DFT results

Calculations on the (010) face of beta-Al2TiO5 (space group Cmcm, orthorhombic) (terminated by 2 O over 2 Al) with r2SCAN meta-GGA yield a vertical relaxation of surface oxygen (negative towards the centre of the slab) of 0.02 Å.